According to DFT-r2SCAN, ordered FeRh₂In₀.₅Al₀.₅ (space group P4/mmm) has an average Bader volume per Fe atom of 10.6 Å³, an average Bader volume per Rh atom of 18.1 Å³, an average Bader volume per In atom of 14.2 Å³ and an average Bader volume per Al atom of 5.5 Å³.
At the DFT-r2SCAN level, the Ba-Pt-Sn compound BaPt₂Sn (space group Pnma) shows an average Bader volume per Ba atom of 25.9 Å³, an average Bader volume per Pt atom of 27.2 Å³ and an average Bader volume per Sn atom of 19.9 Å³.
At the DFT-r2SCAN level, Mg3NiAg2In3 (space group P-62m) shows an average Bader volume per Mg atom of 6.7 Å³, an average Bader volume per Ni atom of 17.9 Å³, an average Bader volume per Ag atom of 28.9 Å³ and an average Bader volume per In atom of 25.2 Å³.
At the DFT-r2SCAN level, the Ti-Ni-Al compound Ti₂Ni₃Al (space group P4/mmm) shows an average Bader volume per Ti atom of 9.8 Å³, an average Bader volume per Ni atom of 16.8 Å³ and an average Bader volume per Al atom of 7.2 Å³.
According to DFT-r2SCAN, the Pd-Au-In compound Pd₆Au₂In (space group C2/m) has an average Bader volume per Pd atom of 15.6 Å³, an average Bader volume per Au atom of 17.8 Å³ and an average Bader volume per In atom of 14.3 Å³.
According to r²SCAN+rVV10, Sc2Te5O13 (space group P-1) has an average Bader volume per Sc atom of 8.5 Å³, an average Bader volume per Te atom of 16.8 Å³ and an average Bader volume per O atom of 13.7 Å³.
According to DFT-r2SCAN, Sr₂NiH₅ (strontium nickel hydride) (space group I4mm) has an average Bader volume per Sr atom of 19.2 Å³, an average Bader volume per Ni atom of 16.5 Å³ and an average Bader volume per H atom of 9.6 Å³.
At the r²SCAN+rVV10 level, Ag₂HgSnTe₃S (space group Cm) shows an average Bader volume per Ag atom of 24.2 Å³, an average Bader volume per Hg atom of 28.9 Å³, an average Bader volume per Sn atom of 24.5 Å³, an average Bader volume per Te atom of 38.5 Å³ and an average Bader volume per S atom of 27.7 Å³.
According to DFT-r2SCAN, the Sc-Ni-Ga compound Sc₆Ni₁₆Ga₇ (space group Fm3̄m) has an average Bader volume per Sc atom of 11.5 Å³, an average Bader volume per Ni atom of 14.3 Å³ and an average Bader volume per Ga atom of 13.3 Å³.
At the DFT-r2SCAN level, Hf₂Ti₄In₃N₃ (hafnium titanium indium nitride) (space group C2/c) shows an average Bader volume per Hf atom of 14.2 Å³, an average Bader volume per Ti atom of 10.6 Å³, an average Bader volume per In atom of 24.9 Å³ and an average Bader volume per N atom of 12.0 Å³.
According to DFT-r2SCAN, the Ti-Ni-Zn compound Ti₂NiZn₂ (space group P4/nmm) has an average Bader volume per Ti atom of 11.9 Å³, an average Bader volume per Ni atom of 14.9 Å³ and an average Bader volume per Zn atom of 15.9 Å³.
According to DFT-r2SCAN, the Sc-Ag-Al compound Sc₄AgAl₁₂ (space group Im3̄m) has an average Bader volume per Sc atom of 12.2 Å³, an average Bader volume per Ag atom of 30.5 Å³ and an average Bader volume per Al atom of 18.3 Å³.
According to r²SCAN+rVV10, Fr₂CoS₂ (francium cobalt sulfide) (space group Ibam) has an average Bader volume per Fr atom of 41.5 Å³, an average Bader volume per Co atom of 12.6 Å³ and an average Bader volume per S atom of 32.7 Å³.
At the r²SCAN+rVV10 level, C₁₄H₈AgN₃O₃ (space group P1̄) shows an average Bader volume per Ag atom of 22.4 Å³, an average Bader volume per C atom of 11.5 Å³, an average Bader volume per O atom of 15.2 Å³, an average Bader volume per N atom of 10.8 Å³ and an average Bader volume per H atom of 6.0 Å³.
According to DFT-r2SCAN, Pd2Pt8Zn (space group C2/m) has an average Bader volume per Pd atom of 13.9 Å³, an average Bader volume per Pt atom of 16.0 Å³ and an average Bader volume per Zn atom of 9.6 Å³.
According to DFT-r2SCAN, SbP₅ (space group P2₁/m) has an average Bader volume per Sb atom of 25.3 Å³ and an average Bader volume per P atom of 20.8 Å³.
At the DFT-r2SCAN level, Sc₅Ga₂As₂ (scandium gallium arsenide) (space group Cmce) shows an average Bader volume per Sc atom of 12.1 Å³, an average Bader volume per Ga atom of 28.0 Å³ and an average Bader volume per As atom of 31.7 Å³.
At the DFT-r2SCAN level, the Ca-Rh-Pt-Sn compound Ca₂Rh₃PtSn₄ (space group P4̄m2) shows an average Bader volume per Ca atom of 14.6 Å³, an average Bader volume per Rh atom of 24.0 Å³, an average Bader volume per Pt atom of 25.4 Å³ and an average Bader volume per Sn atom of 21.9 Å³.
According to DFT-r2SCAN, Ir2AgGa2 (space group P4/mbm) has an average Bader volume per Ir atom of 18.8 Å³, an average Bader volume per Ag atom of 16.4 Å³ and an average Bader volume per Ga atom of 11.1 Å³.
According to DFT-r2SCAN, BaSrEuBiO₆ (space group P1̄) has an average Bader volume per Ba atom of 23.1 Å³, an average Bader volume per Sr atom of 17.7 Å³, an average Bader volume per Eu atom of 14.7 Å³, an average Bader volume per Bi atom of 12.4 Å³ and an average Bader volume per O atom of 15.0 Å³.
At the DFT-r2SCAN level, YW₂Si₂ (yttrium tungsten silicide) (space group I4/mmm) shows an average Bader volume per Y atom of 14.9 Å³, an average Bader volume per W atom of 18.1 Å³ and an average Bader volume per Si atom of 18.3 Å³.
At the DFT-r2SCAN level, the Ti-Pd-Zn compound TiPd₈Zn₂ (space group Immm) shows an average Bader volume per Ti atom of 9.5 Å³, an average Bader volume per Pd atom of 16.7 Å³ and an average Bader volume per Zn atom of 10.9 Å³.
At the r²SCAN+rVV10 level, C6H14ClEuN10O7 (space group P-1) shows an average Bader volume per Eu atom of 14.5 Å³, an average Bader volume per C atom of 6.0 Å³, an average Bader volume per O atom of 16.2 Å³, an average Bader volume per N atom of 13.3 Å³, an average Bader volume per H atom of 3.4 Å³ and an average Bader volume per Cl atom of 32.8 Å³.
At the DFT-r2SCAN level, Y2RhZn (space group Amm2) shows an average Bader volume per Y atom of 17.2 Å³, an average Bader volume per Rh atom of 30.3 Å³ and an average Bader volume per Zn atom of 24.3 Å³.
At the r²SCAN+U level, KFeIrO₆ (potassium iron iridium oxide) (space group C2) shows an average Bader volume per K atom of 20.7 Å³, an average Bader volume per Fe atom of 7.1 Å³, an average Bader volume per Ir atom of 10.5 Å³ and an average Bader volume per O atom of 15.5 Å³.
At the r²SCAN+U level, CaNpO2(SeO3)2 (space group P-1) shows an average Bader volume per Ca atom of 11.9 Å³, an average Bader volume per Np atom of 14.5 Å³, an average Bader volume per Se atom of 16.1 Å³ and an average Bader volume per O atom of 15.6 Å³.
At the r²SCAN+rVV10 level, C₁₆H₁₈O₈Zn (space group C2) shows an average Bader volume per Zn atom of 10.0 Å³, an average Bader volume per H atom of 5.1 Å³, an average Bader volume per C atom of 9.5 Å³ and an average Bader volume per O atom of 15.2 Å³.
At the r²SCAN+rVV10 level, GeCl₂·2H₂O (space group P2₁/c) shows an average Bader volume per Ge atom of 21.2 Å³, an average Bader volume per O atom of 16.1 Å³, an average Bader volume per H atom of 1.7 Å³ and an average Bader volume per Cl atom of 30.8 Å³.
At the DFT-r2SCAN level, Rh3SnB (space group I4/mcm) shows an average Bader volume per Rh atom of 15.8 Å³, an average Bader volume per Sn atom of 15.8 Å³ and an average Bader volume per B atom of 6.3 Å³.
According to DFT-r2SCAN, the Ti-Nb-Mn compound Ti₂NbMn₂ (space group Cmcm) has an average Bader volume per Ti atom of 11.2 Å³, an average Bader volume per Nb atom of 16.3 Å³ and an average Bader volume per Mn atom of 16.3 Å³.
At the r²SCAN+rVV10 level, C12H26N6O8 (space group P-1) shows an average Bader volume per C atom of 6.2 Å³, an average Bader volume per H atom of 4.0 Å³, an average Bader volume per O atom of 16.1 Å³ and an average Bader volume per N atom of 16.5 Å³.
According to DFT-r2SCAN, Mg₃TeO₆ (space group P2₁/c) has an average Bader volume per Mg atom of 4.9 Å³, an average Bader volume per Te atom of 8.2 Å³ and an average Bader volume per O atom of 13.5 Å³.